SnPbMg2SeTe3 [Pm]; r2SCAN meta-GGA; conventional cell volume (Z = 1) 268.1 Å³
Pd2Au2Cu [C2/m]; DFT (PBEsol); unit cell volume 299.0 Å³; number of formula units Z 4; volume per atom 14.95 Å³
MgPd2Cu [Fm-3m]; DFT (PBEsol); volume of the conventional unit cell 224.2 Å³; number of atoms in the cell 16
HfFeNiSi2 [I-4m2]; r2SCAN meta-GGA; conventional cell volume (10 atoms) 132.6 Å³; volume per atom 13.26 Å³
CuMnOSe [P1]; r²SCAN+rVV10; volume of the conventional unit cell 1268 Å³; number of atoms in the cell 80
CsCl-type TlBr; RPBE; cell volume (2 atoms) 74.24 Å³
Ca4MgSe5 [R-3m]; DFT (PBEsol); cell volume V (hexagonal axes, Z = 3) 726.4 Å³; volume per atom 24.21 Å³
GeSi3O8 [Pmmm]; r2SCAN meta-GGA; volume of the unit cell (12 atoms) 98.17 Å³; volume per atom 8.181 Å³
Mg2ZnCd3O6 [P1]; MACE-MPA-0+D3(BJ) (machine-learned potential); unit-cell volume (Z = 1) 169.4 Å³
Rb2AgF5 [P4/mmm]; DFT (PBEsol); unit cell volume (Z = 1) 157.1 Å³; volume per atom 19.64 Å³
MgMo5S8 [F-43m]; r2SCAN meta-GGA; conventional cell volume 1037 Å³; number of atoms in the cell 56
Pt5ZnSe [P4/mmm]; DFT-LDA; volume of the conventional unit cell (Z = 1) 109.9 Å³; volume per atom 15.70 Å³
LiAgAl2Se4 [I-4]; vdW-DF-cx; cell volume (16 atoms) 386.7 Å³; volume per atom 24.17 Å³
vacancy-ordered double perovskite Cs2SnBr6; DFT (PBEsol); volume of the conventional unit cell 1264 Å³; number of atoms in the cell 36
Tl4CdO3 [P3m1]; r2SCAN meta-GGA; cell volume 181.0 Å³; number of formula units Z 1; volume per atom 22.62 Å³
NbB4 [C2/m]; DFT (PBEsol); unit-cell volume (Z = 2) 89.64 Å³
CaZrAsBr [Pmmm]; DFT (PBEsol); unit cell volume 89.59 Å³; number of atoms in the cell 4
Hg5STe4 [I4/mmm]; AM05; volume of the conventional unit cell 506.7 Å³; number of formula units Z 2
Be3Cd3SeTe5 [P3m1]; r2SCAN meta-GGA; unit cell volume (Z = 1) 332.2 Å³
Pb2ZrSnO6 [P4/mmm]; r2SCAN meta-GGA; unit cell volume 140.1 Å³; number of formula units Z 1
Ag24Sb7PS32 [Cm]; r²SCANh; unit cell volume (128 atoms) 3057 Å³
Sr2Ni2Sb2N [P-1]; DFT (PBEsol); unit cell volume (7 atoms) 146.6 Å³; volume per atom 20.94 Å³
Mn3O7 [P-1]; r²SCAN+U; volume of the conventional unit cell (Z = 2) 226.6 Å³
MgZn2Te3 [P3m1]; DFT (PBEsol); unit cell volume 356.1 Å³; number of formula units Z 2
CuAl5 [C2/m]; optB86b-vdW; volume of the unit cell 185.9 Å³; number of atoms in the cell 12; volume per atom 15.49 Å³
CrB-type VB; r2SCAN meta-GGA; unit cell volume (Z = 4) 71.76 Å³
NaKTe [F-43m]; r2SCAN meta-GGA; unit cell volume 471.8 Å³; number of atoms in the cell 12
Hf4TaW3Si4 [I-42m]; r2SCAN meta-GGA; volume of the unit cell (Z = 2) 408.3 Å³
VMoGe4 [P6_222]; DFT (PBE); cell volume (Z = 3) 298.4 Å³
LaPd4Cu [P-6m2]; r2SCAN meta-GGA; unit cell volume (6 atoms) 107.5 Å³; volume per atom 17.92 Å³
In2GaAs3 [P-4m2]; r2SCAN meta-GGA; unit cell volume 318.0 Å³; number of atoms in the cell 12; volume per atom 26.50 Å³
Li2CdSiS2Se2 [Fmm2]; r2SCAN meta-GGA; cell volume V (Z = 4) 707.7 Å³; volume per atom 22.12 Å³